Computed values

* Co-Pd-Sn-Bi compound CoPd3Sn2Bi2 (#36): GGA-PBE net magnetisation 0.00 μB per formula unit
* Rh(CO2)(CO3) (#155): r2SCAN+rVV10 net moment per formula unit 0.00 μB
* Ag2BeSiS4 (#82): r2SCAN+rVV10 magnetic moment 0.00 μB/formula unit
* cesium zinc chloride CsZnCl3 (#194): r2SCAN+rVV10 net magnetic moment 0.00 μB/formula unit
* strontium copper neptunium oxide Sr2CuNpO6 (#12): r2SCAN+U net magnetisation 0.00 μB per formula unit
* Ir-Al compound IrAl3 (#194): GGA-PBE net magnetic moment 0.00 μB per formula unit
* francium dysprosium aluminum oxide FrDy2AlO5 (#155): r2SCAN+rVV10 (remark: 4f moments left out) total spin moment 0.00 μB per formula unit
* Rb-K-Bi compound RbK2Bi (#225): r2SCAN+rVV10 total spin moment per formula unit 0.00 μB
* Eu-Mg-Ag-Au compound Eu2Mg4AgAu (#38): GGA-PBEsol (remark: another spin order may be lower) magnetic moment 14.12 μB/formula unit
* lithium magnesium silicide Li4MgSi (#191): GGA-PBE total magnetic moment 0.00 μB/formula unit
* titanium monotelluride (#194): r²SCAN magnetic moment 0.00 μB/formula unit
* NiRuSbO6 (#65): r2SCAN+U total spin moment 0.00 μB/formula unit
* manganese iron antimonide Mn4Fe3Sb3 (#164): r2SCAN+rVV10 magnetic moment 2.26 μB/formula unit
* CsTa4Si8N16 (#187): r2SCAN+rVV10 total spin moment per formula unit 0.00 μB
* dysprosium molybdenum oxide Dy6MoO12 (#148): r2SCAN+rVV10 (remark: 4f moments left out) net magnetic moment 0.00 μB/formula unit
* Ba2ScSbO6 (Fm-3m): r2SCAN+U magnetic moment 0.00 μB/formula unit